| Crystal | Space group | Functional | Result |
|---|---|---|---|
| TiN (titanium mononitride) | - | HSE06 | unit cell volume 74.48 Å³; number of formula units Z 4; volume per atom 9.309 Å³ |
| tetragonal cesium azide | - | r2SCAN+rVV10 | unit cell volume 335.4 Å³; number of formula units Z 4 |
| Ti2WAl | P4/mmm | r2SCAN+rVV10 | unit cell volume (Z = 1) 63.95 Å³ |
| Sr2ZrTiO6 | Pmm2 | MACE-MPA-0 (machine-learned potential) | unit cell volume 135.5 Å³; number of atoms in the cell 10 |
| Sc6PtGe2Se3 | C2/m | r2SCAN | unit cell volume (24 atoms) 498.5 Å³ |
| Cu5Ge | Cmmm | r2SCAN | unit cell volume (Z = 2) 144.5 Å³; volume per atom 12.04 Å³ |
| TiCl2 (titanium dichloride) | Fm-3m | r2SCAN | unit cell volume 246.4 Å³; number of formula units Z 4; volume per atom 20.53 Å³ |
| rock-salt sodium fluoride | Fm-3m | revPBE | unit cell volume 111.3 Å³; number of atoms in the cell 8; volume per atom 13.92 Å³ |
| Zn3Cd2Te2Se3 | Cm | PBEsol | unit cell volume 537.7 Å³; number of atoms in the cell 20 |
| RbLuPo2 | R-3m | LC-ωPBE | unit cell volume (hexagonal axes) 457.4 Å³; number of formula units Z 3 |
| CrMg2Br6 | C2/m | r2SCAN+U+rVV10 | unit cell volume 477.2 Å³; number of atoms in the cell 18 |
| Ca3W2O9 | R-3m | r2SCAN | unit cell volume (hexagonal axes) 502.9 Å³; number of atoms in the cell 42; volume per atom 11.97 Å³ |
| Cu17ZnP9 | I-4m2 | revTPSS | unit cell volume 719.3 Å³; number of formula units Z 2 |
| Rb4SnPtBr12 | P-3m1 | PBE | unit cell volume (18 atoms) 721.5 Å³ |
| InNb3 | P4/mmm | MACE-MPA-0 (machine-learned potential) | unit cell volume (4 atoms) 76.46 Å³ |
| AlYCO | P6_3mc | PBEsol | unit cell volume 105.6 Å³; number of formula units Z 2 |
| GaIn3Sb2As2 | P-4m2 | r2SCAN | unit cell volume 484.1 Å³; number of atoms in the cell 16 |
| ScAsSe | P4/nmm | PBEsol | unit cell volume (6 atoms) 113.3 Å³ |
| Zr2CN | P3m1 | rev-vdW-DF2 | unit cell volume (12 atoms) 150.0 Å³ |
| MgCdHg2S4 | Pmm2 | PBEsol | unit cell volume 196.2 Å³; number of atoms in the cell 8 |
| Si4BiAs5 | Cm | r2SCAN+rVV10 | unit cell volume 483.0 Å³; number of formula units Z 2; volume per atom 24.15 Å³ |
| Bi3O4Cl | C2/c | PBE | unit cell volume (Z = 4) 636.8 Å³ |
| RbAsO2 (rubidium metaarsenite) | Pbcm | PBEsol | unit cell volume 315.7 Å³; number of formula units Z 4 |
| RuNbSr2O6 | P4/mbm | SevenNet-0 (machine-learned potential) | unit cell volume 261.6 Å³; number of atoms in the cell 20 |
| TiGeSi | P2/c | PBEsol | unit cell volume 176.0 Å³; number of formula units Z 4 |
| GeO2 (germanium oxide) | C2/c | MACE-MPA-0+D3(BJ) (machine-learned potential) | unit cell volume 640.9 Å³; number of formula units Z 16; volume per atom 13.35 Å³ |
| Ge3Si | P3m1 | rSCAN | unit cell volume 88.42 Å³; number of formula units Z 1 |
| Na3Li(CO3)2 | C2/m | r2SCAN | unit cell volume 248.6 Å³; number of formula units Z 2 |
| Sb (antimony) | Im-3m | PBE | unit cell volume (2 atoms) 55.85 Å³ |
| ZnGaAsS | R3m | PET-OMAD-S (machine-learned potential) | unit cell volume (hexagonal axes) 252.5 Å³; number of formula units Z 3; volume per atom 21.04 Å³ |
| Se3S5 | P1 | r2SCAN+D3(BJ) | unit cell volume (Z = 1) 209.4 Å³ |
| CoAgCu2 | R3m | EAM (force field) | unit cell volume (hexagonal axes, Z = 3) 159.5 Å³; volume per atom 13.29 Å³ |